When AgPt2Fe (C2/m, No. 12) is calculated with DFT-PBE, the unit-cell volume is 123.0 Å³ and the number of formula units Z is 2. When Cu2GeSe3 (I-4m2, No. 119) is calculated with DFT-r2SCAN, the unit-cell volume is 264.4 Å³ and the number of formula units Z is 2. We ran DFT-PBE on Al2RhRu (Fm-3m, No. 225) and found that its unit-cell volume (Z = 4) is 215.8 Å³. When VAg2LiS3Se (Cm, No. 8) is calculated with DFT-HSE06, the unit-cell volume (16 atoms) is 442.9 Å³ and the volume per atom is 27.68 Å³.